First-principles data

crystal & space group & functional & remark & result \\
\hline
RuH2Cl6 & C2/c & r2SCAN+rVV10 & - & energy above the hull (EAH) 32 meV per atom; cohesive energy (E$_{coh}$) 2.83 eV/atom; density 2.70 g/cm³ \\
orthorhombic MgScGaS$_4$ & Imma & r²SCAN & - & energy above the hull (EAH) 37 meV per atom; cohesive energy (E$_{coh}$) 4.45 eV/atom; density 3.15 g/cm³ \\
triclinic Ba$_2$YAlSe$_5$ & P-1 & r2SCAN+rVV10 & - & energy above the hull (EAH) 0.0 meV per atom; cohesive energy (E$_{coh}$) 4.94 eV/atom; density 4.97 g/cm³ \\
triclinic C$_{30}$H$_8$F$_{10}$N$_4$ & P-1 & r2SCAN+rVV10 & - & energy above the hull (EAH) 362 meV per atom; cohesive energy (E$_{coh}$) 5.61 eV/atom; density 1.92 g/cm³ \\
monoclinic K$_3$PrDy$_2$Te$_6$ & C2/m & r2SCAN+rVV10 & 4f levels left out & energy above the hull (EAH) 3 meV per atom; density 5.24 g/cm³; formation energy E$_f$ calculated with spin–orbit coupling (SOC) -1.645 eV/atom \\
triclinic C$_4$H$_{18}$N$_2$O$_9$P$_2$Zn & P-1 & r2SCAN+rVV10 & - & energy above the hull (EAH) 63 meV per atom; cohesive energy (E$_{coh}$) 4.21 eV/atom; density 1.98 g/cm³ \\
TiNb3O6 & R-3 & r²SCAN & - & energy above the hull (EAH) 0.0 meV per atom; cohesive energy (E$_{coh}$) 6.89 eV/atom; density 5.37 g/cm³ \\
Rb2UCl5 & Pnma & r2SCAN+U & - & energy above the hull (EAH) 0.0 meV per atom; density 3.97 g/cm³ \\
triclinic OsBr$_5$ & P-1 & r2SCAN+rVV10 & - & energy above the hull (EAH) 0.0 meV per atom; cohesive energy (E$_{coh}$) 2.88 eV/atom; density 5.75 g/cm³; formation energy E$_f$ calculated with spin–orbit coupling (SOC) -0.218 eV/atom \\
rhombohedral RbPuF$_6$ & R-3 & r²SCAN & - & energy above the hull (EAH) 0.0 meV per atom; cohesive energy (E$_{coh}$) 4.56 eV/atom; density 5.41 g/cm³; formation energy E$_f$ calculated with spin–orbit coupling (SOC) -3.455 eV/atom \\
trigonal Pb$_5$Bi$_2$Se$_2$S$_6$ & P-3m1 & r2SCAN+rVV10 & - & energy above the hull (EAH) 4 meV per atom; cohesive energy (E$_{coh}$) 3.56 eV/atom; density 7.45 g/cm³; formation energy E$_f$ calculated with spin–orbit coupling (SOC) -0.481 eV/atom \\
tetragonal C$_7$H$_9$N & P4$_3$ & r2SCAN+rVV10 & - & energy above the hull (EAH) 129 meV per atom; cohesive energy (E$_{coh}$) 4.76 eV/atom; density 1.25 g/cm³ \\